Simulation summary

r2SCAN+D4 predicts that IrSeI in C2/m has a cell volume (Z = 4) of 307.1 Å³ and a volume per atom of 25.59 Å³.
SevenNet-l3i5 (machine-learned potential) gives Pd3Ag3Sn2 in P-6m2 a unit cell volume (8 atoms) of 141.3 Å³.
DFT (r2SCAN) gives RbAu3Se2 in P-3m1 a conventional cell volume of 178.0 Å³ and a number of formula units Z of 1.
DFT (PBE) gives sudburyite (PdSb) in P63/mmc a conventional cell volume of 84.49 Å³ and a number of formula units Z of 2.
SevenNet-l3i5 (machine-learned potential) gives BaPbAl4O8 in Pm a unit cell volume of 212.0 Å³ and a number of atoms in the cell of 14.
r2SCAN+rVV10 predicts that La2Ir2I in R-3m has a volume of the conventional unit cell (hexagonal axes, Z = 3) of 425.2 Å³ and a volume per atom of 28.35 Å³.
DFT (r2SCAN) predicts that CaTaN2 in Pmmn has a volume of the conventional unit cell of 96.24 Å³ and a number of atoms in the cell of 8.
SevenNet-l3i5 (machine-learned potential) gives SnSi11 in P3m1 a cell volume of 258.5 Å³ and a number of formula units Z of 1.
r2SCAN+rVV10 gives Mn7Rh8S in Pm-3m a unit cell volume of 220.3 Å³ and a number of formula units Z of 1.
DFT (r2SCAN) gives Sc4SbTeBr4 in P2/m a cell volume (10 atoms) of 277.7 Å³.
DFT (PBEsol) predicts that TaMo2Mn in Immm has a volume of the conventional unit cell of 117.6 Å³ and a number of atoms in the cell of 8.
rev-vdW-DF2 gives ZnGeO2 in P4mm a cell volume V (Z = 1) of 60.19 Å³.
DFT (r2SCAN) gives NbO-type MoN a unit cell volume of 68.64 Å³ and a number of formula units Z of 3.
DFT (r2SCAN) predicts that Ba3Sb2O6 in C2/m has a volume of the unit cell of 412.5 Å³ and a number of atoms in the cell of 22.
hybrid DFT (HSE06) gives MgZn3Se4 in P-43m a unit cell volume (8 atoms) of 191.0 Å³.
SevenNet-l3i5 (machine-learned potential) predicts that Ba4Sc2TaSnO12 in I4/mmm has a unit cell volume (40 atoms) of 584.9 Å³.